Na8TiO6 (1 1 2) surface (space group I-4, No. 82) by r2SCAN meta-GGA -> surface energy 0.4 J/m2
4Hb-tantalum(IV) selenide (0001) surface (space group P63/mmc, No. 194) by r²SCAN+rVV10 -> surface energy 0.2 J/m2